Computed values

| compound | space group | theory | result |
|---|---|---|---|
| tetragonal AgCd | P4/mmm | r²SCAN | unit cell volume (Z = 1) 37.43 Å³ |
| tetragonal BaIn6Si2 | P4/mmm | r2SCAN+SOC | cell volume (Z = 1) 233.8 Å³ |
| LaY2PdPt2Sn3 | Amm2 | r²SCAN | unit cell volume 404.3 Å³; number of atoms in the cell 18 |
| cubic NaBeF3 (sodium trifluoroberyllate) | P2_13 | r²SCAN | unit cell volume (20 atoms) 252.0 Å³; volume per atom 12.60 Å³ |
| tetragonal Al2GeSe | I-42d | r²SCAN | cell volume 379.2 Å³; number of formula units Z 4 |
| L11 PtCu | - | MACE-MPA-0 (machine-learned potential) | unit cell volume (hexagonal axes, Z = 3) 83.94 Å³ |
| tetragonal GaPO4 (gallium(III) phosphate) | I-4 | LDA | cell volume (12 atoms) 173.0 Å³; volume per atom 14.42 Å³ |
| tetragonal Na2Cu4OSe2 | I4/mmm | r2SCAN+rVV10 | volume of the conventional unit cell (18 atoms) 290.3 Å³ |
| Al3BC | P63/mmc | r²SCAN | volume of the unit cell (10 atoms) 120.8 Å³ |
| tetragonal PbSe2 (lead diselenide) | I4/mcm | HSE12s | unit cell volume (Z = 4) 324.3 Å³ |
| orthorhombic tridymite (silicon(IV) oxide) | C222_1 | r2SCAN+D3(BJ) | volume of the conventional unit cell 344.5 Å³; number of formula units Z 8; volume per atom 14.36 Å³ |
| cubic Ag7Pb | Fm-3m | HSE06 | unit cell volume 607.4 Å³; number of formula units Z 4 |
| orthorhombic Ga3As2Sb | Imm2 | r²SCAN | unit cell volume 296.1 Å³; number of formula units Z 2 |
| rhombohedral HgInPSe | R3m | r2SCAN+rVV10 | unit cell volume (hexagonal axes, Z = 3) 323.8 Å³ |
| monoclinic CsPN2 | C2/c | rev-vdW-DF2 | volume of the conventional unit cell (16 atoms) 312.2 Å³ |
| monoclinic W3As4 | C2/m | r²SCAN | cell volume 245.1 Å³; number of formula units Z 2 |
| tetragonal Ti2IrPtGe2 | P-4m2 | r²SCAN | volume of the unit cell (6 atoms) 104.9 Å³ |
| rhombohedral Cs4InNbBr12 | R-3m | SevenNet-l3i5 (machine-learned potential) | cell volume (hexagonal axes) 2198 Å³; number of atoms in the cell 54 |
| CdHg4S5 | Cm | PET-MAD-S 1.6 (machine-learned potential) | volume of the conventional unit cell 519.9 Å³; number of formula units Z 2 |
| tetragonal CuSiP2 | I-42d | r2SCAN+D3(BJ) | volume of the conventional unit cell 279.1 Å³; number of atoms in the cell 16; volume per atom 17.45 Å³ |
| Sc2ZrCo3 | P4/mmm | HSE06 | volume of the unit cell (6 atoms) 99.84 Å³ |
| orthorhombic La2Sn3SiSb2 | Fmmm | r²SCAN | cell volume 856.5 Å³; number of formula units Z 4 |
| monoclinic LiGaCl4 (lithium tetrachlorogallate) | P2_1/c | r²SCAN | volume of the unit cell 593.3 Å³; number of formula units Z 4 |
| rhombohedral Ga4Hf3Te8 | R-3m | HSE06 | unit cell volume (hexagonal axes) 1308 Å³; number of formula units Z 3 |